Calculated properties

- Zn2FeWO6 in P1: r2SCAN+U distance between the nearest tungsten and oxygen atoms 1.85 Å, distance between the nearest zinc and oxygen atoms 1.90 Å, distance between the nearest iron and oxygen atoms 2.02 Å
- La2Cr4SiGe3C2 in I4mm: DFT-PBEsol average volume per atom 15 A^3/atom
- single-layer WSe2 contacted by Pt(111): r2SCAN+rVV10 with HSE06 band edges (remark: this method failed a lab check: a barrier's change between two contacts, against spectra) electron barrier height 1.19 eV, hole barrier height 0.56 eV
- CdIn2GeN4 in I-42m: HSE06+SOC intrinsic a-axis conductivity per unit relaxation time (σ_a/τ) at T = 900 K 0.0078 ×10¹⁸ per Ω m s, undoped electrical conductivity over relaxation time along the c axis at 900 K 0.0085 ×10¹⁸ per Ω m s